## AlGaInZr (Pmmm, No. 47)
r2SCAN meta-GGA results
near-Fermi-level density of states (DOS, window half-width ≈ 0.2 eV): 0.385 states/eV per atom
⟨vF⟩: 6.784 10⁵ m/s
directionally averaged bare plasma frequency: 5.843 eV
⟨ρλ⟩ (orientational average): 12.52 10⁻¹⁶ Ω m²

## CrFeIr₂ (Pmmm, No. 47), (001) in-plane biaxial strain of +2%
TM results
remark: doubtful
near-Fermi-level density of states (DOS, window half-width ≈ 0.2 eV): 0.965 states/eV per atom
⟨vF⟩: 3.379 10⁵ m/s
spin polarization near the Fermi level: -12.32 %
max. atomic spin moment ms: 2.679 Bohr magnetons

## Ni2CuIn5 (Imm2), at 12 GPa
HSE06 hybrid DFT results
near-Fermi-level density of states (DOS, window half-width ≈ 0.2 eV): 0.283 states/eV per atom

## WRuNi2 (I-4m2), (100) surface, 5.5 Å film
r2SCAN+rVV10 results
near-Fermi-level density of states (DOS, window half-width ≈ 0.2 eV): 1.188 states/eV per atom

## Ba₂IO₅ (C2, No. 5), lattice fixed to that of Sr₂O₅I
HSE06 hybrid DFT results
near-Fermi-level density of states (DOS, window half-width ≈ 0.2 eV): 0.415 states/eV per atom

## Ca₂Mg₃Zn (R3̄m, No. 166)
AM05 results
near-Fermi-level density of states (DOS, window half-width ≈ 0.2 eV): 0.670 states/eV per atom

## Mg4YSe5 (I4/mmm)
r2SCAN meta-GGA results
near-Fermi-level density of states (DOS, window half-width ≈ 0.2 eV): 0.198 states/eV per atom

## As₄La₅P (I4/mmm, No. 139)
AM05 results
near-Fermi-level density of states (DOS, window half-width ≈ 0.2 eV): 0.099 states/eV per atom

## AlCuPtZr (F4̄3m, No. 216), (110) face, 8.9-Å-thick slab
MGGAC results
near-Fermi-level density of states (DOS, window half-width ≈ 0.2 eV): 0.450 states/eV per atom

## AuIn₈ (I4/mmm, No. 139), (101) face, 8.2-Å-thick slab
DFT (PBEsol) results
remark: doubtful
near-Fermi-level density of states (DOS, window half-width ≈ 0.2 eV): 0.379 states/eV per atom

## Ge3Si4C3 (R3m), at 4.5 GPa
TM results
near-Fermi-level density of states (DOS, window half-width ≈ 0.2 eV): 0.159 states/eV per atom

## NiPtTiZn (I4̄m2, No. 119), -2.25% axial strain along [100] at fixed cross-section
DFT (PBEsol) results
remark: doubtful: the average over energy may be far from the value at the Fermi level itself, and can even change the other way
near-Fermi-level density of states (DOS, window half-width ≈ 0.2 eV): 0.652 states/eV per atom

## HfPd₂Pt (P4/mmm, No. 123)
DFT-LDA results
near-Fermi-level density of states (DOS, window half-width ≈ 0.2 eV): 0.194 states/eV per atom
⟨vF⟩: 3.379 10⁵ m/s

## Lu3C2 (P-3m1), on the lattice of Y3C2
HSE06 hybrid DFT results
near-Fermi-level density of states (DOS, window half-width ≈ 0.2 eV): 0.205 states/eV per atom

## TaRuCoGa (F-43m), +2% biaxial strain in the (111) plane, other dimensions held
LDA (VWN) results
near-Fermi-level density of states (DOS, window half-width ≈ 0.2 eV): 0.678 states/eV per atom
⟨vF⟩: 2.505 10⁵ m/s
spin polarization near the Fermi level: 29.96 %
max. atomic spin moment ms: 0.672 Bohr magnetons

## Hf₂Se₄Te₂Zr (P3m1, No. 156), 2 GPa
LAK results
near-Fermi-level density of states (DOS, window half-width ≈ 0.2 eV): 0.154 states/eV per atom

## InLaY₂ (I4̄m2, No. 119)
HSE06 hybrid DFT results
near-Fermi-level density of states (DOS, window half-width ≈ 0.2 eV): 0.963 states/eV per atom
⟨vF⟩: 2.841 10⁵ m/s

## ZnTl2SnSb4 (I-42m)
HISS results
near-Fermi-level density of states (DOS, window half-width ≈ 0.2 eV): 0.006 states/eV per atom

## AgAl₄Co₃ (P4/mmm, No. 123)
HSE06 hybrid DFT results
remark: doubtful: the k-mesh, or the interpolation on it, may be too coarse
near-Fermi-level density of states (DOS, window half-width ≈ 0.2 eV): 0.267 states/eV per atom

## Co₄PdPt₃ (Cm, No. 8)
DFT (PBEsol) results
near-Fermi-level density of states (DOS, window half-width ≈ 0.2 eV): 0.948 states/eV per atom
spin polarization near the Fermi level: -70.14 %
max. atomic spin moment ms: 1.902 Bohr magnetons

## NbSi₄Ti₂V (Pmmm, No. 47), -4.5% (010) biaxial strain, out-of-plane dimension fixed
DFT (PBEsol) results
near-Fermi-level density of states (DOS, window half-width ≈ 0.2 eV): 0.468 states/eV per atom
strain energy Es: 91.44 meV per atom
average in-plane stress (tensile positive): -25.70 GPa

## 1T-TaTe₂ (P3̄m1, No. 164)
r2SCAN+rVV10 results
near-Fermi-level density of states (DOS, window half-width ≈ 0.2 eV): 0.575 states/eV per atom
⟨vF⟩: 5.204 10⁵ m/s

## Ir₃Mg₂Sb (P3̄m1, No. 164), (101̄0) face, 11.5-Å-thick slab
HISS results
near-Fermi-level density of states (DOS, window half-width ≈ 0.2 eV): 0.271 states/eV per atom

## Mo₅Ta₄ (I4/mmm, No. 139), (110) face, 6.8-Å-thick slab
r2SCAN meta-GGA results
near-Fermi-level density of states (DOS, window half-width ≈ 0.2 eV): 1.044 states/eV per atom

## Cr₄Sn (I4/m, No. 87)
OFR2 results
near-Fermi-level density of states (DOS, window half-width ≈ 0.2 eV): 0.510 states/eV per atom

## LaTaSi3 (P63/mmc), (11-20) surface, 12.4 Å film
HSE06 hybrid DFT results
near-Fermi-level density of states (DOS, window half-width ≈ 0.2 eV): 0.484 states/eV per atom

## Pt₆ScZn (P4/mmm, No. 123)
r2SCAN+SOC results
near-Fermi-level density of states (DOS, window half-width ≈ 0.2 eV): 0.716 states/eV per atom

## Pd₅Pt₄Zn₄, (110) slab, thickness t ≈ 14 Å (ordered-cell indices)
r2SCAN meta-GGA results
near-Fermi-level density of states (DOS, window half-width ≈ 0.2 eV): 0.551 states/eV per atom

## Pt5In (P-62m), +1.6% biaxial strain in the (0001) plane, other dimensions held
HSE06 hybrid DFT results
near-Fermi-level density of states (DOS, window half-width ≈ 0.2 eV): 0.845 states/eV per atom
strain energy Es: 12.65 meV per atom
average in-plane stress (tensile positive): 7.120 GPa

## V5Fe (Cmmm)
optPBE-vdW results
near-Fermi-level density of states (DOS, window half-width ≈ 0.2 eV): 1.006 states/eV per atom

## half-Heusler PtSbTm, (110) face, 4.6-Å-thick slab
DFT (PBEsol) results
near-Fermi-level density of states (DOS, window half-width ≈ 0.2 eV): 3.425 states/eV per atom
spin polarization near the Fermi level: -81.18 %
max. atomic spin moment ms: 1.345 Bohr magnetons

## LaPt2Ge (Pnma), (100) surface, 11.4 Å film
r2SCAN+SOC results
near-Fermi-level density of states (DOS, window half-width ≈ 0.2 eV): 0.537 states/eV per atom